We ran PBE on Rb2CuTaSe4 in Fddd and found that its total spin moment per formula unit is 0.00 μB. We ran r²SCAN on MnRuPdAl in F-43m and found that its total spin moment per formula unit is 0.00 μB. When InSnSiSb in P4/nmm is calculated with r2SCAN+rVV10, the total spin moment per formula unit is 0.00 μB. When Sc2ZrSb2Te in P63/mmc is calculated with r²SCAN, the total spin moment per formula unit is 0.00 μB. When Hg3Bi2P4 in Cm is calculated with r2SCAN+rVV10, the total spin moment per formula unit is 0.00 μB. When Ni16Ag6As7 in Fm-3m is calculated with r²SCAN, the total spin moment per formula unit is 0.00 μB. When ReTe2 in P-3m1 is calculated with LDA (VWN) (remark: another spin order may be lower), the total spin moment per formula unit is 0.91 μB. When Nb4Mo2C5 in C2/m is calculated with r²SCAN, the total spin moment per formula unit is 0.00 μB. We ran r²SCAN on NiPt2 in Pnma and found that its total spin moment per formula unit is 1.69 μB. We ran r²SCAN on LiHf3Si3 in C2/m and found that its total spin moment per formula unit is 0.00 μB. When YNi2Zn3 in P6/mmm is calculated with PBEsol, the total spin moment per formula unit is 0.00 μB. When Ba2CrP2O9 in P21/m is calculated with PBE+U (remark: another spin order may be lower), the total spin moment per formula unit is 2.00 μB. We ran r²SCAN on Nb5C4 in C2/m and found that its total spin moment per formula unit is 0.00 μB. We ran TASK on Fe5Si7 in I4mm (remark: another spin order may be lower) and found that its total spin moment per formula unit is 5.41 μB. When Dy2O2Se in P-3m1 is calculated with HSE06 (remark: other calculations of this phase find no net moment), the total spin moment per formula unit is 10.0 μB. When Li2PdGa in F-43m is calculated with r²SCAN, the total spin moment per formula unit is 0.00 μB. We ran r2SCAN+rVV10 on CrAlS3 in Cmc21 and found that its total spin moment per formula unit is 3.0 μB. We ran r2SCAN+U on FeO in C2/m and found that its total spin moment per formula unit is 0.1 μB. When LaSbTe3 in P4/nmm is calculated with r2SCAN+rVV10, the total spin moment per formula unit is 0.00 μB. When K2VF5 in C2/m is calculated with PBE+U, the total spin moment per formula unit is 0.00 μB. We ran r²SCAN on ThNiGe2 in Cmcm and found that its total spin moment per formula unit is 0.00 μB. We ran r²SCAN on TiVAs2 in P-3m1 and found that its total spin moment per formula unit is 0.00 μB. When CoMo in Pm-3m is calculated with PBEsol (remark: not the ground state), the total spin moment per formula unit is 1.86 μB. We ran PBE on YFeS3 in Pm-3m (remark: another spin order may be lower) and found that its total spin moment per formula unit is 2.67 μB. We ran r²SCAN on LiEuAlO3 in Cc and found that its total spin moment per formula unit is 7.00 μB. We ran r2SCAN+rVV10 on Ag3SbO3 in Cmc21 and found that its total spin moment per formula unit is 0.00 μB. When Rb2Np(PO4)2 in P-3 is calculated with r²SCAN, the total spin moment per formula unit is 0.00 μB. When Co2VGa in Fm-3m is calculated with r2SCAN+D3, the total spin moment per formula unit is 2.0 μB. When NaMnPO4·H2O in P21 is calculated with r2SCAN+U+rVV10, the total spin moment per formula unit is 0.00 μB. When CuMnO2 in C2/m is calculated with r2SCAN+D3 (remark: in its own antiferromagnetic order), the total spin moment per formula unit is 0.00 μB. When Nb4NiGa in P4/mcc is calculated with r²SCAN, the total spin moment per formula unit is 0.00 μB. When NaLiAl2Te4 in I-4 is calculated with HSEsol, the total spin moment per formula unit is 0.00 μB.